## Ga4 La3 Pd7 (space group C2/m, No. 12)
r²SCAN results
number of electrons in occupied 4s states per Ga atom: 1.2
occupied Ga 4s band centre relative to EF: -6.53 eV
number of electrons in occupied 4p states per Ga atom: 2.0
occupied Ga 4p band centre relative to EF: -2.72 eV

## Ag1 Ca2 P3 Zn2 (space group P63/mmc, No. 194)
r²SCAN results
number of electrons in occupied 4d states per Ag atom: 9.8
occupied Ag 4d band centre relative to EF: -6.09 eV
number of electrons in occupied 3d states per Zn atom: 10
occupied Zn 3d band centre relative to EF: -8.26 eV
number of electrons in occupied 3p states per P atom: 4.8
occupied P 3p band centre relative to EF: -3.60 eV

## C12H12Dy2N2O16 (space group P-1, No. 2)
r2SCAN+rVV10 results
number of electrons in occupied 2p states per C atom: 2.2
barycentre of the filled part of the C 2p band referenced to the valence band edge Ev: -5.59 eV
number of electrons in occupied 2p states per O atom: 4.7
barycentre of the filled part of the O 2p band referenced to the valence band edge Ev: -3.25 eV

## Mg5InGa6 (space group Immm)
r²SCAN results
number of electrons in occupied 5s states per In atom: 1.2
occupied In 5s band centre relative to EF: -5.30 eV
number of electrons in occupied 5p states per In atom: 2.1
occupied In 5p band centre relative to EF: -4.33 eV
number of electrons in occupied 4s states per Ga atom: 1.4
occupied Ga 4s band centre relative to EF: -5.87 eV

## Hg1 Na2 Sn1 Te4 (space group C2, No. 5)
r2SCAN+rVV10 results
number of electrons in occupied 5d states per Hg atom: 10
barycentre of the filled part of the Hg 5d band referenced to the valence band edge Ev: -6.53 eV
number of electrons in occupied 5s states per Sn atom: 1.3
barycentre of the filled part of the Sn 5s band referenced to the valence band edge Ev: -7.86 eV
number of electrons in occupied 5p states per Sn atom: 2.2
number of electrons in occupied 5s states per Te atom: 1.8

## Eu1 F8 Lu2 (space group C2/m, No. 12)
r²SCAN results
number of electrons in occupied 4f states per Lu atom: 14
barycentre of the filled part of the Lu 4f band referenced to the valence band edge Ev: -6.18 eV
number of electrons in occupied 2p states per F atom: 5.6
barycentre of the filled part of the F 2p band referenced to the valence band edge Ev: -7.91 eV

## Ru1 Sb1 (space group Pnma, No. 62)
r²SCAN results
number of electrons in occupied 4d states per Ru atom: 7.6
occupied Ru 4d band centre relative to EF: -2.08 eV
number of electrons in occupied 5s states per Sb atom: 1.5
occupied Sb 5s band centre relative to EF: -10.01 eV
number of electrons in occupied 5p states per Sb atom: 3.1
occupied Sb 5p band centre relative to EF: -3.87 eV

## Au5 F21 Ho2 (space group P-1, No. 2)
r²SCAN results
number of electrons in occupied 5d states per Ho atom: 0.9
barycentre of the filled part of the Ho 5d band referenced to the valence band edge Ev: -3.87 eV
number of electrons in occupied 5d states per Au atom: 8.6
barycentre of the filled part of the Au 5d band referenced to the valence band edge Ev: -2.74 eV
number of electrons in occupied 2p states per F atom: 5.5
barycentre of the filled part of the F 2p band referenced to the valence band edge Ev: -2.86 eV

## Au2 Ca3 Pt1 (space group Cmmm, No. 65)
r²SCAN results
number of electrons in occupied 5d states per Pt atom: 9.5
occupied Pt 5d band centre relative to EF: -2.85 eV
number of electrons in occupied 5d states per Au atom: 9.9
occupied Au 5d band centre relative to EF: -4.82 eV

## In1 Pd1 Pt1 Y1 (space group P-6m2, No. 187)
r²SCAN results
number of electrons in occupied 4d states per Y atom: 1.9
occupied Y 4d band centre relative to EF: -2.67 eV
number of electrons in occupied 4d states per Pd atom: 9.3
occupied Pd 4d band centre relative to EF: -3.15 eV
number of electrons in occupied 5d states per Pt atom: 9.0
occupied Pt 5d band centre relative to EF: -3.25 eV

## Cl6 K3 Sc1 (space group R-3, No. 148)
r2SCAN+rVV10 results
number of electrons in occupied 3p states per K atom: 6.0
barycentre of the filled part of the K 3p band referenced to the valence band edge Ev: -10.93 eV
number of electrons in occupied 3d states per Sc atom: 1.5
number of electrons in occupied 3p states per Cl atom: 5.6
barycentre of the filled part of the Cl 3p band referenced to the valence band edge Ev: -0.92 eV

## Na6IF12 (space group R-3)
r²SCAN results
number of electrons in occupied 5p states per I atom: 1.6
occupied I 5p band centre relative to EF: -8.07 eV
number of electrons in occupied 2p states per F atom: 5.6
occupied F 2p band centre relative to EF: -2.31 eV

## ZrIn (space group I41/amd)
r²SCAN results
number of electrons in occupied 4d states per Zr atom: 3.1
occupied Zr 4d band centre relative to EF: -1.46 eV
number of electrons in occupied 5s states per In atom: 1.1
occupied In 5s band centre relative to EF: -5.68 eV
number of electrons in occupied 5p states per In atom: 2.2
occupied In 5p band centre relative to EF: -2.37 eV

## As1 Cu1 Pb1 S3 (space group Pmn21, No. 31)
r²SCAN results
number of electrons in occupied 6s states per Pb atom: 1.9
barycentre of the filled part of the Pb 6s band referenced to the valence band edge Ev: -7.74 eV
number of electrons in occupied 6p states per Pb atom: 1.5
number of electrons in occupied 3d states per Cu atom: 9.7
barycentre of the filled part of the Cu 3d band referenced to the valence band edge Ev: -1.90 eV
number of electrons in occupied 4s states per As atom: 1.8

## Br6 Dy1 Pb1 Tl1 (space group P-31c, No. 163)
r2SCAN+rVV10 results
number of electrons in occupied 5d states per Dy atom: 1.7
number of electrons in occupied 4p states per Br atom: 5.4
barycentre of the filled part of the Br 4p band referenced to the valence band edge Ev: -1.85 eV

## Al2 Cu1 Pt1 Y1 (space group I4mm, No. 107)
r²SCAN results
number of electrons in occupied 3p states per Al atom: 2.3
occupied Al 3p band centre relative to EF: -3.58 eV

## Au1 Ge3 Pd4 Y2 (space group P-4m2, No. 115)
r²SCAN results
number of electrons in occupied 4d states per Y atom: 1.9
occupied Y 4d band centre relative to EF: -2.61 eV
number of electrons in occupied 4d states per Pd atom: 9.3
occupied Pd 4d band centre relative to EF: -3.63 eV
number of electrons in occupied 5d states per Au atom: 9.6
occupied Au 5d band centre relative to EF: -4.73 eV

## Ge1 Si1 Zr1 (space group Cmcm, No. 63)
r²SCAN results
number of electrons in occupied 4d states per Zr atom: 3.3
occupied Zr 4d band centre relative to EF: -2.94 eV
number of electrons in occupied 4s states per Ge atom: 1.4
occupied Ge 4s band centre relative to EF: -8.94 eV
number of electrons in occupied 4p states per Ge atom: 2.7
occupied Ge 4p band centre relative to EF: -3.85 eV

## Ba1 In2 Pt1 Rh1 (space group P4/nmm, No. 129)
r²SCAN results
number of electrons in occupied 5s states per In atom: 1.3
occupied In 5s band centre relative to EF: -5.61 eV
number of electrons in occupied 5p states per In atom: 2.1
occupied In 5p band centre relative to EF: -2.79 eV

## Ca2 Mg1 Pd4 Sb3 (space group P-4m2, No. 115)
r²SCAN results
number of electrons in occupied 4d states per Pd atom: 9.5
occupied Pd 4d band centre relative to EF: -3.35 eV
number of electrons in occupied 5s states per Sb atom: 1.6
occupied Sb 5s band centre relative to EF: -9.96 eV
number of electrons in occupied 5p states per Sb atom: 4.0
occupied Sb 5p band centre relative to EF: -3.37 eV

## Bi1 Ca2 Pd9 (space group P4/mmm, No. 123)
r²SCAN results
number of electrons in occupied 4d states per Pd atom: 9.5
occupied Pd 4d band centre relative to EF: -2.35 eV
number of electrons in occupied 6s states per Bi atom: 1.8
occupied Bi 6s band centre relative to EF: -11.12 eV
number of electrons in occupied 6p states per Bi atom: 2.9
occupied Bi 6p band centre relative to EF: -4.69 eV

## In3 Rh5 (space group Cmmm, No. 65)
r²SCAN results
number of electrons in occupied 4d states per Rh atom: 8.4
occupied Rh 4d band centre relative to EF: -2.20 eV
number of electrons in occupied 5s states per In atom: 1.0
occupied In 5s band centre relative to EF: -6.54 eV
number of electrons in occupied 5p states per In atom: 2.0
occupied In 5p band centre relative to EF: -3.74 eV

## Cs4 O17 Pu3 Si4 (space group P1, No. 1)
r2SCAN+U results
number of electrons in occupied 5p states per Cs atom: 5.9
barycentre of the filled part of the Cs 5p band referenced to the valence band edge Ev: -6.85 eV
number of electrons in occupied 6d states per Pu atom: 1.5
barycentre of the filled part of the Pu 6d band referenced to the valence band edge Ev: -3.53 eV
number of electrons in occupied 5f states per Pu atom: 4.6
barycentre of the filled part of the Pu 5f band referenced to the valence band edge Ev: -1.70 eV

## Ga2 Ni6 Tm3 (space group Im-3m, No. 229)
r²SCAN results
number of electrons in occupied 5d states per Tm atom: 2.2
occupied Tm 5d band centre relative to EF: -2.55 eV
number of electrons in occupied 3d states per Ni atom: 8.9
occupied Ni 3d band centre relative to EF: -2.04 eV
number of electrons in occupied 4s states per Ga atom: 1.2
occupied Ga 4s band centre relative to EF: -7.42 eV